Simulation summary

NiWSiO6 (I41/amd) | r2SCAN+U | total magnetic moment per atom 0.00 μB per atom
CaLa8Co4 (C2/m) | DFT (r2SCAN) | total magnetic moment per atom 0.00 μB per atom
Sc2Ge (Pnma) | DFT (r2SCAN) | total magnetic moment per atom 0.00 μB per atom
CaSn5O11 (Cmcm) | DFT (r2SCAN) | total magnetic moment per atom 0.00 μB per atom
Co2MnS4 (Fd-3m) | DFT (r2SCAN) | total magnetic moment per atom 0.00 μB per atom
YPt2Ni (P4/mmm) | BEEF-vdW | total magnetic moment per atom 0.10 μB per atom
EuNiIO6 (P312) | DFT (r2SCAN) | total magnetic moment per atom 0.89 μB per atom
delafossite cuprous chromite | r2SCAN+U | total magnetic moment per atom 0.00 μB per atom
Ta3CN2 (P-62m) | r2SCAN+rVV10 | total magnetic moment per atom 0.00 μB per atom
β-Y5Mg24 | DFT (r2SCAN) | total magnetic moment per atom 0.00 μB per atom
CoNi2 (C2/m) | DFT (r2SCAN) | total magnetic moment per atom 1.09 μB per atom
Ti3Pd2PtIn3 (P-62m), +3.6% uniaxial strain along [0001], other dimensions held | DFT (r2SCAN) | total magnetic moment per atom 0.23 μB per atom